First-principles data

ScPdCuSn (F-43m)
functional: PET-MAD-S 1.6 (machine-learned potential)
volume: 16.8 Å^3/atom

Sb2P4O13 (C2/c)
functional: HSE06
calculated minimum direct band gap: 5.98 eV
calculated energy gap including spin-orbit interaction: 5.87 eV
calculated direct gap Eg,dir with spin-orbit coupling included: 5.90 eV

Ca2Pd2Ge (Fdd2), hole carriers
functional: r²SCAN+SOC
remark: The undoped crystal's own electrons and holes change the coefficient by 10 μV/K or more up to 10²⁰ per cm³ at 300 K, up to 10²¹ at 600 K and up to 10²¹ at 900 K, and the second set's often at heavier doping and lower temperature too. Those values, of which some even have their sign reversed, hang on the overlap, and on giving electrons and holes the same relaxation time. HSE06 gives these bands no gap
maximum power factor divided by relaxation time at room temperature: 3.5 ×10¹⁰ W/(m K² s)
maximum power factor divided by relaxation time at 600 K: 8.1 ×10¹⁰ W/(m K² s)
maximum power factor divided by relaxation time at 900 K: 6.9 ×10¹⁰ W/(m K² s)

La3Co2Sn7 (Cmmm)
functional: r²SCAN+SOC
orbital contribution to the Co magnetic moment with spins oriented along the c axis: 0.056 μB

Ba2OsBiO6 (R-3), +1.5% uniaxial strain along [1-100]
functional: LDA
remark: not the ground state
magnetic moment: 0.30 Bohr magnetons per atom

C14H14CuIN2O2 (Pc)
functional: r²SCAN+rVV10
energy separation ΔE to the next valence band: 0.00 eV

Zr3Mo/amorphous HfO2 interface
functional: r²SCAN
remark: a learned potential made the glass; this method failed a lab check: effective work function on HfO₂
effective work function: 3.53 eV

CaY2InC (P4/mmm)
functional: SevenNet-0 (machine-learned potential)
elastic stiffness coefficient c44: 29.28 GPa
Poisson's ratio (Hill): 0.277
vL (polycrystal): 4.883 km s⁻¹
transverse sound velocity vt of the polycrystalline aggregate: 2.711 km s⁻¹
θD from the mean sound velocity: 310.3 K

Ca2Pt2ZnSn3 (Cm)
functional: r²SCAN
Sn 5p orbital occupancy per atom: 3.1
tin 5p band centre (filled states only, Fermi level at zero): -3.24 eV

CaMg3(CO3)4 (R32), interstitial O, in the growth that favours it most
functional: r²SCAN with HSE06 band edges
remark: further charges may be stable
defect formation enthalpy with the Fermi energy at midgap: 2.18 eV

LuAlO3 (I4/mcm)
functional: r²SCAN
volume: 9.8 Å^3/atom

Ca2MgPt2 (Immm)
functional: PBEsol+SOC
Tc (μ* = 0.10): 0.00 K
Tc (μ* = 0.16): 0.00 K

MoO2IBr (Cc)
functional: r²SCAN+rVV10
ΔE_hull: 23 meV atom⁻¹
atomisation energy per atom: 4.26 eV atom⁻¹
ρ_calc: 4.73 g/cm³
ΔHf (incl. SOC): -1.333 eV atom⁻¹

NaSbTe2 (R-3m)
functional: r²SCAN+rVV10
shortest Sb–Te bond length: 3.08 angstrom
shortest Na–Te bond length: 3.21 angstrom

Y2Pt (0 1 0) (Pnma), Y2Pt termination above Y2Pt
functional: r²SCAN
surface energy: 1.11 J m-2

Ca2LaCu4Ga2 (C2/m)
functional: r²SCAN
plasma frequency: 3.53 eV
RMS Fermi velocity: 4.35 ×10⁵ m/s
product of resistivity and mean free path: 19.0 ×10⁻¹⁶ Ω m²
plasma frequency along the direction where it is lowest: 2.78 eV
maximum Drude plasma frequency: 4.46 eV
electrical resistivity times electron mean free path (ρ·λ) for transport along the best axis: 13.5 ×10⁻¹⁶ Ω m²

Tl2ScInO6 (R3)
functional: r²SCAN shifted to the HSE06 gap
static refractive index n(0): 2.26
high-frequency dielectric constant: 5.11
n at 589 nm: 2.43
optical birefringence (λ → ∞): 0.121
birefringence at 589 nm: 0.138
direct absorption onset at α = 1 μm⁻¹: 2.46 eV

TiTaAl6 (P4/mmm)
functional: r²SCAN
ε″ (interband, 0.5 eV): 35
ε″ (interband, 0.75 eV): 21
ε″ (interband, 1 eV): 17
ε″ (interband, 1.25 eV): 15
ε″ (interband, 1.5 eV): 21
ε″ (interband, 2 eV): 24

MgTiIrGa (F-43m), hole carriers
functional: r²SCAN+SOC
remark: The undoped crystal's own electrons and holes change the coefficient by 10 μV/K or more up to 10¹⁸ per cm³ at 900 K, and the second set's often at heavier doping and lower temperature too. Those values hang on the gap, and on giving electrons and holes the same relaxation time. HSE06 gives these bands a gap of 1.49 eV
maximum power factor divided by relaxation time at room temperature: 20 ×10¹⁰ W/(m K² s)
maximum power factor divided by relaxation time at 600 K: 69 ×10¹⁰ W/(m K² s)
maximum power factor divided by relaxation time at 900 K: 110 ×10¹⁰ W/(m K² s)

CsCeS2F (P21/m)
functional: r²SCAN+rVV10
C44: 16.4 GPa
C55: 4.0 GPa
C66: 13.7 GPa
C15: 3.6 GPa
C25: 1.1 GPa
C35: -0.5 GPa

PtInGa2 (Cmcm)
functional: r²SCAN
real part of the dielectric function at 633 nm: -4.1
absorptive part ε2 of the complex permittivity for 633 nm light: 40

γ-CuBr (F-43m)
functional: PBE
isotropic shear modulus: 12.2 GPa
E_iso: 33.5 GPa
ν_iso: 0.370
elastic stiffness coefficient c11: 52.0 GPa
elastic stiffness coefficient c12: 38.5 GPa
elastic stiffness coefficient c13: 38.5 GPa
measured: C11 43.5 GPa, C12 34.9 GPa

YIrGe2 (Immm)
functional: HSE06+SOC
Seebeck coefficient S of the undoped material at room temperature: -6 uV/K
Seebeck coefficient S of the undoped material at 600 K: -10 uV/K
Seebeck coefficient S of the undoped material at 900 K: -12 uV/K

Cs2Ga3(As3O10)(AsO4)2 (C2/c)
functional: r²SCAN
hole effective mass along c: 7.5 m_e
effective mass of holes in the b direction: 19 m_e